First-principles data

crystal & space group & case & functional & result \\
\hline
PbSnTe2 & P4/mmm & electrons & HSE06 + spin-orbit coupling & S at carrier concentration 1e+18 cm⁻³ and T = 300 K -49 μV/K; S at carrier concentration 1e+19 cm⁻³ and T = 300 K -127 μV/K; S at carrier concentration 1e+20 cm⁻³ and T = 300 K -32 μV/K \\
BaCoTaO5 & No. 15 & - & r2SCAN meta-GGA & highest spin magnetic moment among all atomic sites 2.883 μ_B \\
YbNiIr & No. 74 & - & r2SCAN meta-GGA & site-resolved magnetic moment (Yb) 0.34 μ_B; site-resolved magnetic moment (Ni) 0.05 μ_B; site-resolved magnetic moment (Ir) 0.05 μ_B \\
YGaBr6 & No. 225 & - & DFT (PBEsol) & ν_H 0.293; polycrystalline longitudinal sound velocity 3.971 km s⁻¹; isotropic aggregate V_S 2.147 km s⁻¹; Debye temperature from elastic wave velocities 214.8 K \\
CaPt2Sn4 & No. 62 & - & r2SCAN meta-GGA & ΔH_f -0.6 eV/atom \\
Sr2YNi2GaO7 & Ima2 & - & r2SCAN+U & electric field gradient V_zz at Ni 12.6 ×10²¹ V/m²; nickel electric field gradient (EFG) asymmetry parameter 0.06; size of the Ni NMR quadrupolar coupling C_Q 49.2 MHz; Ni NQR frequency ν_NQR (highest line) 24.6 MHz; electric field gradient V_zz at Ga -8.19 ×10²¹ V/m²; gallium electric field gradient (EFG) asymmetry parameter 0.30 \\
Ba3OTe2 & No. 62 & at 600 kelvin & r2SCAN+rVV10 & κ_L along a in a single 100 nm grain 0.46 W/(m K); κ_L along b in a single 100 nm grain 0.85 W/(m K); κ_L ∥ c (within one 100 nm grain) 0.43 W/(m K) \\
Ba4Hf3O10 & No. 139 & Pb incorporated on the Ba sublattice (9-fold site), 1 out of 8 & GW (G₀W₀@PBEsol) & calculated largest spacing between adjacent energy levels near the Fermi level 4.521 eV; calculated HOMO-LUMO gap 4.521 eV \\